First-principles data

ordered BeTe0.5Se0.5 (I-42d, No. 122), p-type carriers
functional: HSE06 + SOC
maximum power factor per unit relaxation time (PF/τ) at room temperature: 6.4 ×10¹⁰ W/(m K² s)
maximum power factor per unit relaxation time (PF/τ) at 600 K: 20 ×10¹⁰ W/(m K² s)
maximum power factor per unit relaxation time (PF/τ) at 900 K: 40 ×10¹⁰ W/(m K² s)

Sr3Al2P4 (C2/c, No. 15), conduction-band electrons
functional: HSE06 + SOC
maximum power factor per unit relaxation time (PF/τ) at room temperature: 11 ×10¹⁰ W/(m K² s)
maximum power factor per unit relaxation time (PF/τ) at 600 K: 26 ×10¹⁰ W/(m K² s)
maximum power factor per unit relaxation time (PF/τ) at 900 K: 38 ×10¹⁰ W/(m K² s)